- trigonal Fe7Al2 (space group P-3m1): r2SCAN density 6.81 g/cm³
- orthorhombic SrAlSb (space group Pnma), 121Sb Mössbauer spectroscopy: r2SCAN+rVV10 isomer shift against InSb (Sb) 1.13 mm/s, quadrupole coupling (Sb) -10.43 mm/s, field gradient Vzz (Sb) 23.8 ×10²¹ V/m², field gradient's asymmetry (Sb) 0.35
- Mg2SiSe4 (space group Pnma), Li on Mg's site: the study of a defect (r2SCAN+rVV10, against HSE06's band edges, with one trapped carrier's self-interaction removed) defect's formation energy in mid-gap, under the growth that favours it -0.29 eV
- monoclinic Na2ZnS2 (space group P21/c): r2SCAN energy above hull 5 meV/atom, cohesive energy 3.09 eV/atom, density 2.76 g/cm³
- tetragonal Li2TlI2Br (space group P-4m2): r2SCAN+rVV10 shifted to the HSE06 gap refractive index at long wavelengths 2.05, electronic permittivity 4.18, refractive index at 589 nm 2.13, birefringence at long wavelengths 0.014, birefringence at 589 nm 0.020, Abbe number 17
- monoclinic Lu11Y5O24 (space group C2): HSE06 theoretical least direct gap 5.53 eV, theoretical band gap with spin-orbit coupling 5.50 eV, theoretical least direct gap with spin-orbit coupling 5.50 eV
- orthorhombic Cs2CdCl3F (space group Immm): r2SCAN+rVV10 energy above hull 23 meV/atom, cohesive energy 3.30 eV/atom, density 4.08 g/cm³
- monoclinic Cu2Ga2Te3S (space group C2), point defect Vac_Te, 2a (0, 0.73, 0): HSE06 (remark: further charges may be stable) transition level above valence band (+2/0) 0.11 eV, transition level below conduction band (+2/0) 1.37 eV, transition level above valence band (0/-1) 0.98 eV, transition level below conduction band (0/-1) 0.50 eV, transition level above valence band (-1/-2) 1.02 eV, transition level below conduction band (-1/-2) 0.46 eV
- YIn3S6 (space group R3): HSE06 theoretical band gap 2.1 eV
- rhombohedral CsLiTlSb (space group R3m): r2SCAN+rVV10 shifted to the HSE06 gap theoretical onset above band gap 0.33 eV, onset of direct absorption at 10 per μm 1.69 eV, direct absorption at 589 nm 31 per μm, efficiency of an ideal solar cell 0.5 μm thick by direct absorption 21.0 %
- orthorhombic RbZn2AsH2 (space group Cmcm): r2SCAN energy above hull 27 meV/atom, cohesive energy 2.15 eV/atom, density 3.92 g/cm³
- rhombohedral PtAl4 (space group R-3m): EAM (force field) (remark: doubtful: it relaxed to a cell whose proportions differ from the given one's by over 8%) lowest optical phonon at the zone centre (negative if imaginary) 62.91 cm⁻¹
- tetragonal K2Na4Be2O5 (space group P42/mnm), point defect N_O, Wyckoff position 8j (0.23, 0.23, 0.36): HSE06 transition level above valence band (+1/0) 0.28 eV, transition level below conduction band (+1/0) 3.87 eV, transition level above valence band (0/-1) 3.19 eV, transition level below conduction band (0/-1) 0.96 eV
- NaCa2MoF8 (space group Cmmm): r2SCAN+U effective density of valence states at 300 K 2.4e+21 per cm³, distance to the next valence band of its spin 0.00 eV, distance to the valence top of the other spin 2.58 eV
- a-Sn0.3333O0.6667, holes trapped by the film itself, site average: HSE06 (remark: this method failed its lab check; a learned potential made the glass) transition level above valence band (+2/+1) 1.73 eV, transition level below conduction band (+2/+1) 0.57 eV, transition level above valence band (+1/0) 0.95 eV, transition level below conduction band (+1/0) 1.35 eV, transition level above valence band (+2/0) 1.34 eV, transition level below conduction band (+2/0) 0.96 eV
- rhombohedral Zr3Ni4 (space group R-3): r2SCAN unscreened plasma energy of free electrons 2.63 eV, least unscreened plasma energy over polarisations 2.34 eV, lowest plasmon 15.64 eV, sunlight absorbed by an opaque piece 42 %, daylight through a 10 nm film 20 %, width of hyperbolic range 0.00 eV